{"formula": "Ca2CoReO6", "sg": "P21/c", "xc": "r2SCAN+U", "r.m.s. amplitude of vibration of rhenium parallel to the a axis at 298 K [Å]": 0.058, "√⟨u_b²⟩ of Re at 298 K [Å]": 0.057, "rms vibrational amplitude of rhenium in the c direction at 298 K [Å]": 0.057, "r.m.s. amplitude of vibration of oxygen parallel to the a axis at 298 K [Å]": 0.083, "√⟨u_b²⟩ of O at 298 K [Å]": 0.084, "rms vibrational amplitude of oxygen in the c direction at 298 K [Å]": 0.083}
{"formula": "Rb2Ba6Sb5HO", "sg": "I4/mcm", "xc": "r2SCAN+rVV10", "rms vibrational amplitude of oxygen in the c direction at 298 K [Å]": 0.111, "O RMS displacement ⊥ c at 298 K [Å]": 0.127, "rms vibrational amplitude of hydrogen in the c direction at 298 K [Å]": 0.179, "H RMS displacement ⊥ c at 298 K [Å]": 0.253}
{"formula": "LaMg2ZnP3", "sg": "P63/mmc", "xc": "r2SCAN meta-GGA", "rms vibrational amplitude of phosphorus in the c direction at 298 K [Å]": 0.088, "P RMS displacement ⊥ c at 298 K [Å]": 0.086}
{"formula": "CuSO4·H2O", "sg": "P-1", "xc": "r2SCAN meta-GGA", "r.m.s. amplitude of vibration of sulfur parallel to the a axis at 298 K [Å]": 0.079, "√⟨u_b²⟩ of S at 298 K [Å]": 0.084, "rms vibrational amplitude of sulfur in the c direction at 298 K [Å]": 0.089, "r.m.s. amplitude of vibration of oxygen parallel to the a axis at 298 K [Å]": 0.105, "√⟨u_b²⟩ of O at 298 K [Å]": 0.110, "rms vibrational amplitude of oxygen in the c direction at 298 K [Å]": 0.115}
{"formula": "magnesium heptaboride", "sg": "Imma", "xc": "r2SCAN meta-GGA", "r.m.s. amplitude of vibration of magnesium parallel to the a axis at 298 K [Å]": 0.146, "√⟨u_b²⟩ of Mg at 298 K [Å]": 0.093, "rms vibrational amplitude of magnesium in the c direction at 298 K [Å]": 0.082, "r.m.s. amplitude of vibration of boron parallel to the a axis at 298 K [Å]": 0.056, "√⟨u_b²⟩ of B at 298 K [Å]": 0.059, "rms vibrational amplitude of boron in the c direction at 298 K [Å]": 0.057}
{"formula": "ScTiSbO6", "sg": "P-31c", "xc": "r2SCAN meta-GGA", "rms vibrational amplitude of scandium in the c direction at 298 K [Å]": 0.065, "Sc RMS displacement ⊥ c at 298 K [Å]": 0.072, "rms vibrational amplitude of titanium in the c direction at 298 K [Å]": 0.084, "Ti RMS displacement ⊥ c at 298 K [Å]": 0.061, "rms vibrational amplitude of antimony in the c direction at 298 K [Å]": 0.065, "Sb RMS displacement ⊥ c at 298 K [Å]": 0.054}
{"formula": "CeB4O6(OH)2Cl", "sg": "Cc", "xc": "r2SCAN+U", "r.m.s. amplitude of vibration of cerium parallel to the a axis at 298 K [Å]": 0.076, "√⟨u_b²⟩ of Ce at 298 K [Å]": 0.069, "rms vibrational amplitude of cerium in the c direction at 298 K [Å]": 0.075, "r.m.s. amplitude of vibration of hydrogen parallel to the a axis at 298 K [Å]": 0.205, "√⟨u_b²⟩ of H at 298 K [Å]": 0.170, "rms vibrational amplitude of hydrogen in the c direction at 298 K [Å]": 0.160}
{"formula": "stannite Cu2HgSnSe4", "sg": "I-42m", "xc": "r2SCAN meta-GGA", "rms vibrational amplitude of selenium in the c direction at 298 K [Å]": 0.112, "Se RMS displacement ⊥ c at 298 K [Å]": 0.112}
{"formula": "M-gadolinium tantalate", "xc": "r2SCAN meta-GGA", "r.m.s. amplitude of vibration of gadolinium parallel to the a axis at 298 K [Å]": 0.064, "√⟨u_b²⟩ of Gd at 298 K [Å]": 0.063, "rms vibrational amplitude of gadolinium in the c direction at 298 K [Å]": 0.066, "r.m.s. amplitude of vibration of tantalum parallel to the a axis at 298 K [Å]": 0.059, "√⟨u_b²⟩ of Ta at 298 K [Å]": 0.063, "rms vibrational amplitude of tantalum in the c direction at 298 K [Å]": 0.054}
{"formula": "ZnPdTeO6", "sg": "P-31c", "xc": "r2SCAN meta-GGA", "rms vibrational amplitude of zinc in the c direction at 298 K [Å]": 0.086, "Zn RMS displacement ⊥ c at 298 K [Å]": 0.084, "rms vibrational amplitude of palladium in the c direction at 298 K [Å]": 0.063, "Pd RMS displacement ⊥ c at 298 K [Å]": 0.052, "rms vibrational amplitude of tellurium in the c direction at 298 K [Å]": 0.064, "Te RMS displacement ⊥ c at 298 K [Å]": 0.053}
{"formula": "Tl2PtBr2Cl4", "sg": "I4/mmm", "xc": "r2SCAN+rVV10", "rms vibrational amplitude of chlorine in the c direction at 298 K [Å]": 0.176, "Cl RMS displacement ⊥ c at 298 K [Å]": 0.165}
{"formula": "Ca2BiMnO6", "sg": "Cmc21", "xc": "r2SCAN+U", "r.m.s. amplitude of vibration of calcium parallel to the a axis at 298 K [Å]": 0.093, "√⟨u_b²⟩ of Ca at 298 K [Å]": 0.110, "rms vibrational amplitude of calcium in the c direction at 298 K [Å]": 0.087, "r.m.s. amplitude of vibration of bismuth parallel to the a axis at 298 K [Å]": 0.092, "√⟨u_b²⟩ of Bi at 298 K [Å]": 0.078, "rms vibrational amplitude of bismuth in the c direction at 298 K [Å]": 0.074}